When NpAlO3 (space group R-3c) is calculated with HSE06, the calculated bandgap is 2.87 eV.
We ran r²SCAN+SOC on HfNbV2C4 (space group Pmm2) (on the lattice of HfNbTi2C4) and found that its calculated bandgap is 0.00 eV.